Calculated properties

PBEsol+DMFT gives Rh4Co5Ni (space group P-6m2) (+1% uniaxial strain along [11-20]) a Sommerfeld coefficient γ of 141.0 mJ/(mol K²).
PBEsol+DMFT predicts that WIr₃Co₂ intermetallic (space group #12) (uniaxial [001] strain of -0.75%) has a Sommerfeld coefficient γ of 23.136 mJ/(mol K²).